Computed values

Within rVV10, a sheet of MnCoTe2 [P-4m2] (2 layers) (remark: doubtful) is found to have a cleavage energy of 0.53 J/m². A freestanding sheet of Zr2TaTe6 [C2/m] (2-layer) was studied in r2SCAN+D3(BJ), where its cleavage energy equals 0.42 J/m². A sheet of h-BN [P63/mmc] (5 layers) was studied in LDA, where its cleavage energy equals 0.16 J/m². Within rVV10, a freestanding sheet of TaWSe4 [Pmma] (2-layer) is found to have a cleavage energy of 0.50 J/m². Within rVV10, a freestanding sheet of γ-PdCl2 (1L nanosheet) is found to have a cleavage energy of 0.32 J/m². Within r2SCAN+rVV10, a freestanding sheet of VP2S6 [R3] (2-layer) is found to have a cleavage energy of 0.29 J/m². Within MACE-MPA-0+D3(BJ) (machine-learned potential), a freestanding sheet of YI3 [R-3] (1L nanosheet) is found to have a cleavage energy of 0.19 J/m². A sheet of Sn4PtS9Se [Cm] (1 layer) was studied in r2SCAN+D3(BJ)+SOC, where its cleavage energy equals 0.30 J/m².